tetragonal PdNi2ZnCd2 (space group #107) by DFT-PBEsol -> unit cell volume 340.1 Å³, number of atoms in the cell 24, volume per atom 14.17 Å³